MnNbGe [P-62m], neutral point defect Va_{Mn}, Mn-rich conditions by DFT-r2SCAN → unrelaxed formation energy E_f 1.63 eV, change in total magnetic moment 2.4 μ_B
Ga2Ir [Cmcm], neutral point defect Va_{Ir}, 4c site (0, 0.15, 0.25), under Ir-rich conditions by DFT-r2SCAN → unrelaxed formation energy E_f 2.82 eV, change in total magnetic moment 0.0 μ_B
Sn5Rh3Y2 [Cmc2_1], neutral point defect Va_{Rh}, 4a site (0, 0.11, 0.74), Rh-rich conditions by DFT-r2SCAN → unrelaxed formation energy E_f 1.81 eV, change in total magnetic moment 0.0 μ_B
SmLi3Sb2 [P-3m1], neutral point defect Va_{Sb}, Sb-rich conditions by DFT-r2SCAN → unrelaxed formation energy E_f 3.74 eV